| compound | space group | case | functional | formation energy with Fermi level at valence band top (charge -4) [eV] |
|---|---|---|---|---|
| monoclinic GaLa2N3 | #15 | Ga_La center, site 8f at 0.24 0.21 0.85, in equilibrium with the phases into which the crystal would decompose | r²SCAN with HSE06 band edges | 12.38 |